rhombohedral Mn$_{2}$La$_{3}$Sb$_{3}$O$_{14}$ [No. 166] / r2SCAN+U / unit cell volume (hexagonal axes) 883.1 Å³ / number of formula units Z 3
orthorhombic Mg$_{3}$Ba$_{2}$O$_{5}$ [No. 59] / r²SCAN / unit cell volume (Z = 8) 1142 Å³
hexagonal Co$_{6}$MoW [No. 187] / GGA-PBEsol / unit cell volume 89.35 Å³ / number of formula units Z 1
monoclinic Ba$_{2}$CN$_{2}$BrI [No. 8] / GGA-PBEsol / unit cell volume 388.2 Å³ / number of formula units Z 2 / volume per atom 27.73 Å³
trigonal Sn$_{3}$TiS$_{6}$Te$_{2}$ [No. 156] / optPBE-vdW / unit cell volume (Z = 1) 306.2 Å³ / volume per atom 25.52 Å³
Ge3Si5 [P3m1] / GGA-PBEsol / unit cell volume 168.7 Å³ / number of atoms in the cell 8
monoclinic ThCs$_{2}$Br$_{8}$ [No. 12] / r2SCAN+rVV10 / unit cell volume 967.6 Å³ / number of atoms in the cell 22
rhombohedral COSe [No. 160] / rVV10 / unit cell volume (hexagonal axes) 200.4 Å³ / number of atoms in the cell 9
orthorhombic PdGdSi [No. 62] / r²SCAN / unit cell volume 230.3 Å³ / number of atoms in the cell 12 / volume per atom 19.19 Å³
As2 Ni1 Tm2 [P63/mmc] / r²SCAN / unit cell volume (10 atoms) 196.8 Å³
monoclinic PtBa$_{4}$SI$_{2}$ [No. 10] / MACE-MPA-0 (machine-learned potential) / unit cell volume (8 atoms) 317.7 Å³
hexagonal V$_{4}$B$_{2}$SnGe [No. 187] / HSEsol / unit cell volume 100.2 Å³ / number of formula units Z 1
monoclinic Nb$_{2}$Ti$_{3}$C$_{4}$ [No. 12] / r²SCAN / unit cell volume 212.6 Å³ / number of atoms in the cell 18
CuSbSe [Pnma] / r²SCAN / unit cell volume (Z = 4) 297.6 Å³
L12 ScAl3 [Pm-3m] / r²SCAN / unit cell volume 68.34 Å³ / number of atoms in the cell 4
trigonal Cs$_{6}$OPo$_{2}$ [No. 164] / r²SCAN / unit cell volume (9 atoms) 404.4 Å³ / volume per atom 44.94 Å³
hexagonal ZnIrLa [No. 189] / r²SCAN / unit cell volume 187.6 Å³ / number of atoms in the cell 9
rock salt YAs / HSE12 / unit cell volume 196.1 Å³ / number of atoms in the cell 8
monoclinic Zr$_{2}$Rb$_{3}$P$_{5}$S$_{18}$ [No. 9] / r2SCAN+rVV10 / unit cell volume (112 atoms) 3034 Å³
cubic Zn$_{4}$PdNi$_{3}$As$_{4}$ [No. 215] / HSE06 / unit cell volume (Z = 1) 185.9 Å³
orthorhombic CuKF$_{5}$ [No. 71] / r²SCAN / unit cell volume 194.9 Å³ / number of formula units Z 2
trigonal Sn$_{2}$NiCuPd [No. 156] / GGA-PBEsol / unit cell volume (5 atoms) 84.98 Å³
Ag2Mg4Ga2Se7S [Pm] / GGA-PBEsol / unit cell volume 396.8 Å³ / number of formula units Z 1
Ba4MgCr5O15 [P2/m] / PBE+U / unit cell volume (25 atoms) 305.2 Å³
rhombohedral Na$_{2}$CsAs [No. 160] / LDA / unit cell volume (hexagonal axes) 406.6 Å³ / number of formula units Z 3
L12-ordered Pt$_{3}$Co / GGA-PBEsol / unit cell volume (4 atoms) 56.20 Å³
tetragonal Cu$_{3}$Rh$_{2}$ [No. 139] / HISS (remark: doubtful) / unit cell volume (Z = 2) 130.5 Å³ / volume per atom 13.05 Å³
FrK2H3 [P-3m1] / HSE06 / unit cell volume (Z = 1) 158.9 Å³ / volume per atom 26.49 Å³
cubic GeTiO$_{3}$ [No. 221] / WC / unit cell volume (Z = 1) 56.76 Å³
orthorhombic Sn$_{2}$MgCaO$_{6}$ [No. 44] / rigid-ion Morse (force field) / unit cell volume (20 atoms) 239.2 Å³
orthorhombic CuPt$_{3}$ [No. 65] / MACE-MPA-0 (machine-learned potential) / unit cell volume (8 atoms) 118.2 Å³ / volume per atom 14.78 Å³
cubic SnRu [No. 221] / rev-vdW-DF2 / unit cell volume (Z = 1) 34.90 Å³